Formula	Symmetry	Functional	Result
GeO8V4	F-43m	r2SCAN meta-GGA	mean atomic volume 10.7 A^3/atom
O12Tm6W	R-3	r2SCAN meta-GGA	minimum tungsten–oxygen bond distance d_min 1.93 Å; minimum thulium–oxygen bond distance d_min 2.15 Å